At the HSE06 hybrid DFT level, Se vacancy in SrAgScSe3 (Pnma) (site 4c at 0.12 0.25 0.87) (remark: further charges may be stable) shows a (+2/0) level relative to the valence band maximum of 0.35 eV and a (+2/0) level's depth below the conduction band minimum of 1.35 eV.
At the r2SCAN+rVV10 with HSE06 band edges level, a P2₁/c La₂Si₂O₇(001)/Pnma GeSe(100) stack shows a band offset VBM(La₂Si₂O₇) − VBM(GeSe) of -2.56 eV and a band offset CBM(La₂Si₂O₇) − CBM(GeSe) of 3.06 eV.
According to r2SCAN meta-GGA, InHf2(PO4)3 (R-3c) (at 300 K) has a phonon frequency at which cumulative κ_lat reaches 50% of the total of 99 cm-1 and a phonon frequency at which cumulative κ_lat reaches 90% of the total of 320 cm-1.
According to G0W0 with spin-orbit coupling, BiGa₂S₄ (No. 126) has a theoretical electronic band gap of 2.8 eV.
According to r2SCAN+U shifted to the HSE06 gap, BiZnCrO₅ (No. 14) has a refractive index in the long-wavelength limit of 2.29, a high-frequency dielectric constant of 5.26, a real refractive index (589 nm) of 2.93, a long-wavelength Δn of 0.297, a birefringence Δn at 589 nm of 0.980 and a lowest photon energy with direct absorption coefficient α_dir ≥ 1 μm⁻¹ of 2.13 eV.
According to r2SCAN meta-GGA, La₅Ru₂Ag (No. 140) has an interband part of Im ε(ω) at a photon energy of 3 eV of 14 and an interband part of Im ε(ω) at a photon energy of 5 eV of 5.2.
According to r2SCAN with HSE06 band edges, a Ti₃SiC₂ contact to InGaP₂(001) (remark: this method failed a lab check: a barrier's change between two contacts on one III–V crystal; this method failed a lab check: a barrier's change between two nitrides or other such compounds on Si or Ge) has an n-SBH of 0.61 eV and a p-SBH of 1.13 eV.
At the r2SCAN meta-GGA level, Sc₃PdS (No. 63) shows an interband part of Im ε(ω) at a photon energy of 0.5 eV of 48, an interband part of Im ε(ω) at a photon energy of 0.75 eV of 39, an interband part of Im ε(ω) at a photon energy of 1 eV of 36, an interband part of Im ε(ω) at a photon energy of 1.25 eV of 27, an interband part of Im ε(ω) at a photon energy of 1.5 eV of 19 and an interband part of Im ε(ω) at a photon energy of 2 eV of 9.9.
At the r2SCAN+U level, Rb₂CrPu₃O₁₂ (No. 12) shows an absolute difference between majority- and minority-spin VBM energies of 0.63 eV and an onset of opposite-spin states above the bottom of the conduction band of 0.50 eV.
According to DFT (PBEsol), Mn2PtSn (F-43m) (remark: not the ground state) has a heat of formation of 0.0 eV per atom.
At the r2SCAN meta-GGA level, BaIrGe (No. 129) shows a B0 of 32 GPa.
According to HSE06 hybrid DFT, a Se atom occupying a N site (SeN) in Si₃N₄ glass (mean over sites) (remark: this method failed its lab check in oxides; a learned potential made the glass; only 2 of 6 sites gave a value) has an effective correlation energy U for charge state +1 of 2.16 eV.